{"formula": "barium digermanate", "sg": "Cmce, no. 64", "case": "neutral V_Ge center, site 8f at 0 -0.0 0.36, Ge-rich", "xc": "r2SCAN", "change in total magnetization [μB]": 0.0}
{"formula": "ordered Ba1.5Sr0.5GaSbO6", "sg": "Pn-3m, no. 224", "case": "K_Ba center", "xc": "r²SCAN, against HSE06's band edges", "depth of the impurity acceptor level above the top of the valence band [eV]": 0.50, "depth of the defect's deepest level from the nearer band edge [eV]": 0.50}
{"formula": "Ca3Mg3Zn8 intermetallic", "sg": "Immm, no. 71", "xc": "r2SCAN", "volume-normalized absorption cross section of a small nanosphere in water (400–700 nm) [μm²/μm³]": 17, "volume-normalized absorption cross section of a small nanosphere in water (700–1350 nm) [μm²/μm³]": 3.0}
{"formula": "Na2SrPbBr6 (sodium strontium lead bromide)", "sg": "R3, no. 146", "case": "on the lattice of Na2SrPbCl6", "xc": "PBEsol", "lowest optical phonon frequency at Γ (imaginary shown as negative) [1/cm]": 34.79, "direction-averaged optical dielectric constant": 3.872, "orientationally averaged refractive index in the long-wavelength limit": 1.968, "birefringence (ne − no)": -0.031}
{"formula": "orthorhombic Sb2Se3", "sg": "Pnma", "case": "Ge on Sb's site, site 4c at 0.36 0.25 0.96, in the growth that favours it most", "xc": "r²SCAN+rVV10 with HSE06 band edges", "formation energy (charge +1, Fermi level at VBM) [eV]": 0.21, "formation energy (charge 0, Fermi level at VBM) [eV]": 0.73, "formation energy (charge -1, Fermi level at VBM) [eV]": 1.02}
{"formula": "P42/mnm SnO2(100) on P42/nmc Zn3P2(100)", "xc": "r²SCAN+rVV10 with HSE06 band edges", "Ev(SnO2) - Ev(Zn3P2) [eV]": -3.05, "Ec(SnO2) - Ec(Zn3P2) [eV]": -1.37}
{"formula": "CaCu3Ga2Sb2O12", "sg": "Pn-3, no. 201", "xc": "r2SCAN", "mean on-site interatomic force constant (IFC) for Ca [N/m]": 94, "mean on-site interatomic force constant (IFC) for Cu [N/m]": 218, "mean on-site interatomic force constant (IFC) for Ga [N/m]": 246, "mean on-site interatomic force constant (IFC) for Sb [N/m]": 578, "mean on-site interatomic force constant (IFC) for O [N/m]": 227}
{"formula": "IrRhGa4 intermetallic", "sg": "P4/mmm, no. 123", "xc": "LDA", "D(E) averaged from about 0.2 eV below to about 0.2 eV above EF [states/eV per atom]": 0.468}
{"formula": "SrIrGa6 intermetallic", "sg": "P4/mmm, no. 123", "xc": "PBEsol with spin–orbit coupling", "resistivity at 300 K with current parallel to a [μΩ·cm]": 22, "electrical resistivity along the c axis at 300 K [μΩ·cm]": 38}
{"formula": "ordered In0.4Ga0.2Al0.4P", "sg": "R3m, no. 160", "case": "at 1 GPa", "xc": "PET-OMat-S (machine-learned potential)", "lowest optical phonon frequency at Γ (imaginary shown as negative) [1/cm]": 44.04}
{"formula": "Y4BSeS2", "sg": "I-4m2, no. 119", "xc": "r2SCAN", "ΔHf [eV atom⁻¹]": -1.78}
{"formula": "BaY2Se4 (barium yttrium selenide)", "sg": "Pnma, no. 62", "xc": "r²SCAN+rVV10", "mean Ba Bader volume [Å³]": 26.7, "mean Y Bader volume [Å³]": 15.3, "mean Se Bader volume [Å³]": 35.9}
{"formula": "InAl3Se4", "sg": "P63mc", "xc": "r²SCAN+D3(BJ)", "V/N [Å3/atom]": 25.9}
{"formula": "AgRhSe2 (silver rhodium selenide)", "sg": "R-3m, no. 166", "xc": "r²SCAN with spin–orbit coupling", "remark": "The undoped crystal's own electrons and holes change the coefficient by 10 μV/K or more up to 10¹⁸ per cm³ at 300 K, up to 10²⁰ at 600 K and up to 10²⁰ at 900 K, and the second set's often at heavier doping and lower temperature too. Those values, of which some even have their sign reversed, hang on the gap, and on giving electrons and holes the same relaxation time. r2SCAN usually makes a gap too narrow. HSE06 gives these bands a gap of 0.70 eV", "thermoelectric power of the undoped crystal parallel to the a axis at 300 K [μV/K]": -565, "thermoelectric power of the undoped crystal parallel to the a axis at 600 K [μV/K]": -317, "thermoelectric power of the undoped crystal parallel to the a axis at 900 K [μV/K]": -237, "intrinsic Seebeck coefficient along the c axis at 300 K [μV/K]": -383, "intrinsic Seebeck coefficient along the c axis at 600 K [μV/K]": -253, "intrinsic Seebeck coefficient along the c axis at 900 K [μV/K]": -218}
{"formula": "Pt5Cu intermetallic", "sg": "C2/m, no. 12", "xc": "r2SCAN", "L* (CIELAB colour)": 89, "colour parameter a*": 1, "CIELAB b*": 4, "CIELAB chroma C*": 4}
{"formula": "MgRhGe2", "sg": "Cmcm", "xc": "r2SCAN", "mean Bader charge on magnesium atoms [e]": 1.60, "mean Bader charge on rhodium atoms [e]": -1.26, "mean Bader charge on germanium atoms [e]": -0.17}
{"formula": "BiMnRuO6", "sg": "P42nm", "xc": "r²SCAN+U", "calculated electronic band gap [eV]": 0.00}
{"formula": "SrCoZn intermetallic", "sg": "Imma, no. 74", "xc": "r2SCAN", "absorptive part of the interband relative permittivity at 0.5 eV": 43, "absorptive part of the interband relative permittivity at 0.75 eV": 45, "absorptive part of the interband relative permittivity at 1 eV": 33, "absorptive part of the interband relative permittivity at 1.25 eV": 23, "absorptive part of the interband relative permittivity at 1.5 eV": 20, "absorptive part of the interband relative permittivity at 2 eV": 17}
{"formula": "Hf2ZrRu intermetallic", "sg": "P4/mmm, no. 123", "xc": "r2SCAN", "interstitial electron count per f.u.": 0.08}
{"formula": "RbNaMoO4", "sg": "P21/m", "xc": "r2SCAN", "conduction-band density-of-states effective mass [m_e]": 4.9, "conduction-band effective DOS at 300 K [cm⁻³]": 2.7e+20, "CB1–CB2 separation [eV]": 0.00, "mh [m_e]": 7.4, "mh* (DOS) [m_e]": 14, "300 K effective density of valence-band states NV [cm⁻³]": 1.3e+21}
{"formula": "Tl3Sm2DyS6 (thallium samarium dysprosium sulfide)", "sg": "C2/m, no. 12", "xc": "r²SCAN+rVV10", "first-neighbor distance r(Dy–S) [Å]": 2.75, "first-neighbor distance r(Sm–S) [Å]": 2.80, "first-neighbor distance r(Tl–S) [Å]": 3.21}
{"formula": "ordered V5Ge1.5Si1.5", "sg": "Fmm2, no. 42", "xc": "r2SCAN", "elastic stiffness C44 [GPa]": 150, "elastic stiffness C55 [GPa]": 103, "elastic stiffness C66 [GPa]": 102}
{"formula": "Cu3Co2AlO6 (copper cobalt aluminum oxide)", "sg": "P6_3/mcm, no. 193", "xc": "r²SCAN+U", "ΔHf [eV atom⁻¹]": -1.50}
{"formula": "ordered SnSb0.5As0.5", "sg": "R-3m, no. 166", "case": "spin-orbit: if heavy", "xc": "Eliashberg theory (on r²SCAN's linear response, with PBEsol's spin-orbit correction)", "r2SCAN superconducting coherence length in the clean limit, including any spin-orbit correction [nm]": 791, "r2SCAN Fermi-surface spread of the superconducting gap Δk, including any spin-orbit correction [%]": 21, "product λ⟨ω²⟩ of EPC constant and mean square phonon frequency in r2SCAN, with any SOC correction [meV²]": 86}
{"formula": "Ba3Cu2O5 (barium copper oxide)", "sg": "P-1, no. 2", "xc": "r2SCAN", "V/N [Å3/atom]": 16.8}
{"formula": "Ga2AlAsSb2", "sg": "I-4m2, no. 119", "xc": "r2SCAN", "lowest optical phonon frequency at Γ (imaginary shown as negative) [1/cm]": 67.17}
{"formula": "HfV4Mo5", "sg": "P4/mmm", "xc": "r2SCAN", "Vzz(Hf) [×10²¹ V/m²]": -2.85, "Hf quadrupolar asymmetry parameter ηQ": 0.00, "unsigned quadrupole coupling constant (QCC) of Hf [MHz]": 232, "position of the highest-frequency peak in the hafnium NQR spectrum [MHz]": 49.7}
{"formula": "molybdenum oxide tetrafluoride", "sg": "P2_1/c, no. 14", "xc": "r²SCAN with spin–orbit coupling", "spin splitting ΔEVB [meV]": 0.00, "α (VB spin splitting) [eV Å]": 0.00, "spin-orbit-induced spin splitting in the conduction band [meV]": 0.00, "spin-splitting coefficient αCB [eV Å]": 0.00}
{"formula": "La3PbN", "sg": "Pm-3m", "xc": "r²SCAN+rVV10", "G-modulus [GPa]": 44, "E [GPa]": 111}
{"formula": "TiN(001) on SrHfO3(001) (orthorhombic perovskite structure)", "xc": "r²SCAN+rVV10 with HSE06 band edges", "n-SBH [eV]": 1.31}
{"formula": "RbCoAlCl6 (rubidium cobalt aluminum chloride)", "sg": "C2, no. 5", "xc": "r²SCAN+U+rVV10", "energy above the hull (EAH) [meV atom⁻¹]": 60, "crystal density [g cm⁻³]": 2.64}
{"formula": "Ba5LaPt4 intermetallic", "sg": "C2/m, no. 12", "xc": "r2SCAN", "mean Ba Bader volume [Å³]": 39.8, "mean La Bader volume [Å³]": 22.9, "mean Pt Bader volume [Å³]": 39.4}